According to r2SCAN+rVV10, the VPS3 homobilayer (remark: this method failed a lab check: work of separation) has a work of separation W_sep of 0.261 J m⁻².
According to r2SCAN+rVV10, cubic LiCl(100)/α-CdP2(100) has a W_sep of 0.284 J m⁻², a closest atomic contact across the interface of 2.62 Å and a dipole potential step across the interface of -0.589 eV.
At the r2SCAN+rVV10 level, P4/mmm TiAl(101) on Fm-3m RbCl(110), fit 4 (remark: this method failed a lab check: work of separation) shows a W_sep of 0.475 J m⁻².
At the r2SCAN+rVV10 level, body-centered tetragonal In(001)/trigonal PtS2(0001) (remark: this method failed a lab check: work of separation) shows a W_sep of 0.523 J m⁻².
According to r2SCAN+rVV10, rutile RuO2(101)/tetragonal CoPt(101) has a W_sep of 2.70 J m⁻², a closest atomic contact across the interface of 1.84 Å and a contact potential difference of 0.190 eV.
At the r2SCAN+rVV10 level, P-3m1 Ge2Sb2Te5(0001) on R-3c TeO3(01-12) shows a W_sep of 1.12 J m⁻², a closest atomic contact across the interface of 1.96 Å and a dipole potential step across the interface of -4.13 eV.
According to r2SCAN+rVV10, P41212 MgAs4(100) on Pnma YScO3(100) has a W_sep of 0.81 J m⁻², a closest atomic contact across the interface of 2.05 Å and a dipole potential step across the interface of 0.42 eV.
At the r2SCAN+rVV10 level, P63/mmc Tl(0001) on P42/mnm TiO2(100) (remark: this method failed a lab check: work of separation) shows a W_sep of 0.574 J m⁻².
At the r2SCAN+rVV10 level, Pnma SrNbO3(100) on Pnma GdScO3(001) (remark: this method failed a lab check: work of separation) shows a W_sep of 3.14 J m⁻².
According to r2SCAN+rVV10, P21/c MoO2(10-1) on P63mc MoN(11-20) has a W_sep of 2.47 J m⁻², a closest atomic contact across the interface of 1.88 Å and a contact potential difference of 0.67 eV.
At the r2SCAN+rVV10 level, cubic SrF2(110)/orthorhombic SrHfO3(001) shows a W_sep of 0.969 J m⁻², a closest atomic contact across the interface of 2.24 Å and a dipole potential step across the interface of -3.28 eV.
According to r2SCAN+rVV10, α-BaCu2S2(101)/trigonal La2O2Se(0001) has a W_sep of 0.85 J m⁻², a closest atomic contact across the interface of 2.04 Å and a dipole potential step across the interface of 1.41 eV.
According to r2SCAN+rVV10, trigonal CuScS2(11-20)/tetragonal CuAlS2(110) has a W_sep of 0.614 J m⁻², a closest atomic contact across the interface of 2.24 Å and a dipole potential step across the interface of -0.637 eV.
According to r2SCAN+rVV10, cubic Ag2O(100)/trigonal La2O3(0001) has a W_sep of 0.976 J m⁻², a closest atomic contact across the interface of 2.12 Å and a dipole potential step across the interface of 0.275 eV.
According to r2SCAN+rVV10, P-31c Ti3O(10-10) on Fm-3m TbN(100) (remark: this method failed a lab check: work of separation) has a W_sep of 3.71 J m⁻².
According to r2SCAN+rVV10, I4/mcm Cr5B3(101) on P-6m2 WC(10-10) has a W_sep of 5.77 J m⁻², a closest atomic contact across the interface of 1.55 Å and a contact potential difference of -0.662 eV.
According to r2SCAN+rVV10, cubic LuMg(100)/monoclinic La2Si2O7(011) (remark: this method failed a lab check: work of separation) has a W_sep of 1.31 J m⁻².
At the r2SCAN+rVV10 level, Ir(001) on Ga2O3(11−20) (corundum structure) (remark: this method failed a lab check: a work of adhesion's change between two substrates) shows a W_sep of 1.98 J m⁻², a W_adh (upper limit 2 × metal surface energy) of 1.98 J m⁻² and a wetting angle θ of 116 degrees.
At the r2SCAN+rVV10 level, rhombohedral Sr3P2O8(0001)/monoclinic Y2MoO6(110) shows a W_sep of 0.62 J m⁻², a closest atomic contact across the interface of 2.22 Å and a dipole potential step across the interface of -2.88 eV.
According to r2SCAN+rVV10, hexagonal Mo2GaC(10-10)/bcc Mo(110) has a W_sep of 3.77 J m⁻², a closest atomic contact across the interface of 2.27 Å and a contact potential difference of -0.409 eV.
According to r2SCAN+rVV10, a Bi(0001)/MoN-terminated MoN(11−20) stack has a W_sep of 1.18 J m⁻², a wetting angle θ of 0 degrees and an interface distance d_int of 2.44 Å.
According to r2SCAN+rVV10, trigonal Si3N4(10-10)/cubic La2Hf2O7(110) has a W_sep of 2.10 J m⁻², a closest atomic contact across the interface of 1.58 Å and a dipole potential step across the interface of 0.55 eV.
According to r2SCAN+rVV10, tetragonal ZrO2(100)/trigonal CaSb2O6(10-12), fit 2 has a W_sep of 1.83 J m⁻², a closest atomic contact across the interface of 2.02 Å and a dipole potential step across the interface of -0.877 eV.
At the r2SCAN+rVV10 level, a RuAl(110)/tetragonal zirconia-structured ZrO2(001) stack (remark: this method failed a lab check: a work of adhesion's change between two substrates) shows a W_sep of 1.58 J m⁻², a W_adh (upper limit 2 × metal surface energy) of 1.58 J m⁻² and a wetting angle θ of 115 degrees.
At the r2SCAN+rVV10 level, trigonal BeF2(10-11)/cubic SrF2(110) shows a W_sep of 0.796 J m⁻², a closest atomic contact across the interface of 1.49 Å and a dipole potential step across the interface of 1.23 eV.
According to r2SCAN+rVV10, Fd-3m PrMg2(100) on Fd-3m PrPt2(100) has a W_sep of 2.79 J m⁻², a closest atomic contact across the interface of 2.58 Å and a contact potential difference of -1.21 eV.
According to r2SCAN+rVV10, Pm-3m ThTe(110) on Cmc21 K2S3(010) (remark: this method failed a lab check: work of separation) has a W_sep of 2.51 J m⁻².
According to r2SCAN+rVV10, Amm2 BaTiO3(100) on I41/a BaWO4(001) has a W_sep of 1.17 J m⁻², a closest atomic contact across the interface of 2.17 Å and a dipole potential step across the interface of 0.764 eV.
At the r2SCAN+rVV10 level, monoclinic NbAs2(001)/orthorhombic K2S3(110) (remark: this method failed a lab check: work of separation) shows a W_sep of 1.55 J m⁻².
At the r2SCAN+rVV10 level, Pm-3m ErMg(100) on Pm-3n W(100) shows a W_sep of 3.76 J m⁻², a closest atomic contact across the interface of 2.83 Å and a contact potential difference of -2.03 eV.
At the r2SCAN+rVV10 level, rhombohedral MgCN2(01-12)/orthorhombic GeAsSe(001) shows a W_sep of 0.28 J m⁻², a closest atomic contact across the interface of 3.17 Å and a dipole potential step across the interface of -0.03 eV.
At the r2SCAN+rVV10 level, tetragonal Ti5Si4(100)/cubic BAs(111)A, fit 4 (remark: this method failed a lab check: work of separation) shows a W_sep of 3.04 J m⁻².